Calculated properties

Within LDA, ThRu in Pm-3m, #221 is found to have a volume of 21 Å³/atom. Within PBE+D3(BJ), a two-dimensional structure of TaMoS4 in Pmmn, #59 (2L) is found to have a cleavage energy of 0.6 J/m2. Within r²SCAN, YCoGa2 in Cmcm, #63 is found to have a bulk modulus of 101 GPa. RbC2O2 in C2/m, #12 was studied in r²SCAN, where its density equals 2.87 g/cm³ and its cohesive energy equals 5.44 eV/atom. Within r²SCAN, NdMg2Pt3In3 in Amm2, #38 is found to have a density of 9.96 g/cm³, an energy above competing phases of 62 meV/atom and a states at Fermi level of 0.39 per eV per atom. RbRuF6 in R-3m was studied in r²SCAN, where its energy of formation equals -2.4 eV/atom. Within r²SCAN+U, Li2BiFe3O8 in P4_332, #212 is found to have a density of 5.40 g/cm³ and an energy above competing phases of 39 meV/atom. Within r²SCAN, Nb6HgIn in Pm-3, #200 is found to have a density of 9.80 g/cm³, an energy above competing phases of 69 meV/atom and a states at Fermi level of 1.34 per eV per atom.